I$_{6}$Li$_{2}$NaNp (#146)
functional: r²SCAN+rVV10
total spin moment: 4.0 μB/formula unit

MnNi$_{4}$ (#139)
functional: LAK
remark: another spin order may be lower
total spin moment: 6.68 μB/formula unit

TlScS2 (P63/mmc)
functional: r²SCANh
total spin moment: 0.00 μB/formula unit

TlCu2PdBr8 (P2/m)
functional: r²SCAN+rVV10
total spin moment: 0.00 μB/formula unit

LaPdSb3 (Pbcm)
functional: r²SCAN+rVV10
total spin moment: 0.00 μB/formula unit

MnFeCo3Pd3 (R-3m)
functional: PBE
remark: another spin order may be lower
total spin moment: 12.42 μB/formula unit

F$_{6}$HRbSi (#1)
functional: r²SCAN
total spin moment: 0.00 μB/formula unit

CoHfInPd (#129)
functional: PBEsol
remark: doubtful; another spin order may be lower
total spin moment: 0.69 μB/formula unit

C13H8Cu2N3O4 (Cc)
functional: r²SCAN+rVV10
total spin moment: 0.00 μB/formula unit

DyCu2Al3 (P6/mmm)
functional: r²SCAN
remark: 4f moments left out
total spin moment: 0.00 μB/formula unit

barium germanate (#63)
functional: r²SCAN
total spin moment: 0.00 μB/formula unit

Al$_{8}$Ge (#139)
functional: r²SCAN
total spin moment: 0.00 μB/formula unit

PrSeTe$_{2}$ (#63)
functional: optB86b-vdW
remark: 4f moments left out
total spin moment: 0.00 μB/formula unit

TiSiSe (P4/nmm)
functional: r²SCAN
total spin moment: 0.00 μB/formula unit

Ba$_{3}$InNO$_{3}$ (#160)
functional: r²SCAN+rVV10
total spin moment: 0.00 μB/formula unit

ZnI2 (Ibam)
functional: HSE06+D3
total spin moment: 0.00 μB/formula unit

Pu2C3-type yttrium sesquicarbide
functional: r²SCAN
total spin moment: 0.00 μB/formula unit

CuGeNTh (#129)
functional: r²SCAN
total spin moment: 0.00 μB/formula unit

CdClF (P4/nmm)
functional: r²SCAN+rVV10
total spin moment: 0.00 μB/formula unit

corundum-type rhodium(III) oxide
functional: HSE06
total spin moment: 0.00 μB/formula unit

Rb5S2Cl (Pnma)
functional: r²SCAN+rVV10
total spin moment: 0.00 μB/formula unit

Co$_{2}$RhW (#123)
functional: PBEsol
remark: another spin order may be lower
total spin moment: 0.58 μB/formula unit

FeCo4Ge3 (P4/mmm)
functional: WC
remark: another spin order may be lower
total spin moment: 6.53 μB/formula unit

FeS$_{6}$Sc$_{3}$ (#148)
functional: PBEsol
remark: another spin order may be lower
total spin moment: 1.0 μB/formula unit